Computed values

With HSE, we obtain for ReK2I4Cl2 (C2/m) a calculated bandgap of 2.21 eV.
Calculations on Li2BaBiP (I4mm) with SOGGA yield a calculated bandgap of 0.00 eV.
With PBEsol+DMFT, we obtain for Mg2Co2Ga (Immm) a calculated bandgap of 0.00 eV.
Calculations on Zn2AgK3F9 (P-3m1) with r²SCAN yield a calculated bandgap of 0.00 eV.